| crystal | space group | theory | result |
|---|---|---|---|
| CsLiSnBr4Cl2 | #5 | MACE-MPA-0+D3(BJ) (machine-learned potential) | unit cell volume 633.8 Å³; number of formula units Z 2 |
| Ca2CrOsO6 | P21/c | r2SCAN | unit cell volume (20 atoms) 222.4 Å³ |
| NbOF2 | #123 | MS0 | unit cell volume 63.92 Å³; number of formula units Z 1 |
| Ti2V2Pt | #139 | PBEsol | unit cell volume (Z = 2) 144.3 Å³ |
| ZrTa2 | #194 | PBEsol | unit cell volume 234.6 Å³; number of atoms in the cell 12; volume per atom 19.55 Å³ |
| Ca2BiTaO6 | #87 | MACE-MPA-0 (machine-learned potential) | unit cell volume (20 atoms) 291.2 Å³ |
| LuBiO2Cl2 | P4mm | r2SCAN | unit cell volume 104.4 Å³; number of atoms in the cell 6 |
| Co3Fe4AlO12 | #161 | r2SCAN+U | unit cell volume (hexagonal axes) 1120 Å³; number of atoms in the cell 120; volume per atom 9.330 Å³ |
| TeSeO4 | #46 | r2SCAN | unit cell volume (Z = 4) 375.0 Å³ |
| SrCa2Ni3Si6 | #12 | r2SCAN+rVV10 | unit cell volume (24 atoms) 426.3 Å³ |
| Hg2SiS4 | I-42m | OFR2 | unit cell volume (Z = 2) 339.4 Å³ |
| Na2BiUO6 | #14 | r2SCAN | unit cell volume (Z = 2) 278.6 Å³; volume per atom 13.93 Å³ |
| La2AlPb | #38 | HSE06 | unit cell volume 252.8 Å³; number of atoms in the cell 8 |
| C2H8ClNOSn | #2 | r2SCAN+rVV10 | unit cell volume (28 atoms) 315.4 Å³; volume per atom 11.26 Å³ |
| C12H10Na2O6P2 | #15 | r2SCAN+rVV10 | unit cell volume (128 atoms) 1283 Å³; volume per atom 10.02 Å³ |
| W2SSe3 | P3m1 | GFN1-xTB (tight binding) | unit cell volume (6 atoms) 109.8 Å³ |